Calculated properties

formula; symmetry; system; functional; remark; result
Al2Se3; Cc, monoclinic; Se antisite on the Al site (Se_Al), Wyckoff site 4a, x = 0.03, y = 0.25, z = 0.5; HSE06; -; "(−1/−2) double acceptor level above the valence band 2.08 eV; (−1/−2) double acceptor level below the conduction band 0.89 eV; (−2/−3) triple acceptor level above the valence band 2.26 eV; (−2/−3) triple acceptor level below the conduction band 0.71 eV"
epsilon-Bi2O3; Pccn; Eu on Bi's site; r2SCAN with HSE06 band edges; -; "(0/−1) acceptor level above the valence band 2.29 eV; (0/−1) acceptor level below the conduction band 0.98 eV"
Ba3SrZn2W2O12; R3m, rhombohedral; O monovacancy (V_O), 9b (0.17, 0.83, 0.08); DD-RSH-CAM; further charges may be stable; "(+2/0) transition level above the valence band 4.49 eV; (+2/0) transition level below the conduction band 1.07 eV"
Y2TeSe2; Immm, orthorhombic; Te interstitial (Te_i); HSE06; further charges may be stable; "(+4/0) transition level above the valence band 0.11 eV; (+4/0) transition level below the conduction band 2.02 eV; (0/−1) acceptor level above the valence band 1.95 eV; (0/−1) acceptor level below the conduction band 0.19 eV; (−1/−2) double acceptor level above the valence band 2.12 eV; (−1/−2) double acceptor level below the conduction band 0.01 eV"
HfTiO4; I41/a, tetragonal; Ti antisite on the Hf site (Ti_Hf); HSE06; -; "(+2/0) transition level above the valence band 0.85 eV; (+2/0) transition level below the conduction band 4.12 eV; (0/−1) acceptor level above the valence band 3.50 eV; (0/−1) acceptor level below the conduction band 1.47 eV; (−1/−2) double acceptor level above the valence band 4.69 eV; (−1/−2) double acceptor level below the conduction band 0.28 eV"
Ga3AlO6; R-3, rhombohedral; O monovacancy (V_O), site (0.01, 0.7, 0.12), multiplicity 18, Wyckoff letter f; DD-RSH-CAM; further charges may be stable; "(+2/0) transition level above the valence band 4.45 eV; (+2/0) transition level below the conduction band 2.31 eV"
BaSi7N10; Pc, monoclinic; N interstitial (N_i); HSE06; -; "(−1/−3) transition level above the valence band 3.62 eV; (−1/−3) transition level below the conduction band 1.65 eV"
Cu3TaTe4; P-43m, cubic; W-on-Ta substitution (W_Ta); HSE06; -; "(+1/0) donor level above the valence band 1.03 eV; (+1/0) donor level below the conduction band 0.69 eV; (0/−1) acceptor level above the valence band 1.54 eV; (0/−1) acceptor level below the conduction band 0.18 eV"